Simulation summary

| Compound | Space group | System | Theory | Result |
|---|---|---|---|---|
| Cu2In2Sb | C2/m | (010) surface, 11.5 Å slab | r2SCAN | average DOS within approximately ±0.2 eV of the Fermi level 0.339 states/eV per atom |
| Zr2MoCu | - | film, in (110) orientation,, ca. 7 Å thick | r2SCAN | average DOS within approximately ±0.2 eV of the Fermi level 0.992 states/eV per atom |
| SrIr2O6 | P-31m | +5.4% shear strain between [11-20] and [1-100] | BLYP | average DOS within approximately ±0.2 eV of the Fermi level 0.873 states/eV per atom; degree of spin polarisation around E_F 1.43 %; highest spin moment of any atom 0.141 μB |
| rock-salt TaC | Fm-3m | - | LAK | average DOS within approximately ±0.2 eV of the Fermi level 0.298 states/eV per atom; mean Fermi velocity ⟨v_F⟩ 10.16 10⁵ m/s |
| Zn4NiCuGa2 | P4/mmm | - | HSE06 | average DOS within approximately ±0.2 eV of the Fermi level 0.232 states/eV per atom |
| Pt2Al3 | P63/mmc | - | WC | average DOS within approximately ±0.2 eV of the Fermi level 0.415 states/eV per atom |
| IrPt2Zn | P4/mmm | - | LDA | average DOS within approximately ±0.2 eV of the Fermi level 0.755 states/eV per atom; mean Fermi velocity ⟨v_F⟩ 4.548 10⁵ m/s |
| CaZn3Ga | I4mm | - | r2SCAN | average DOS within approximately ±0.2 eV of the Fermi level 0.369 states/eV per atom; directionally averaged bare plasma frequency 6.748 eV; Drude ħω_p (ab-plane component) 6.548 eV; Drude ħω_p (c-axis component) 7.131 eV; directionally averaged resistivity–mean free path product 10.21 10⁻¹⁶ Ω m²; ab-plane ρ × λ 10.11 10⁻¹⁶ Ω m² |